V8Ni [I4/mmm]; r2SCAN (remark: metallic, and in good metals electrons carry most of the heat); K/μ: 3.44; longitudinal speed of sound: 6.45 km s⁻¹; transverse sound velocity: 2.95 km s⁻¹; v_m: 3.33 km s⁻¹; T_D: 423 K; minimum lattice thermal conductivity κ_min: 1.3 W m⁻¹ K⁻¹
Ca3Te2Se [Immm]; r2SCAN; softest optical mode frequency at q = 0 (negative if unstable): 78.58 cm⁻¹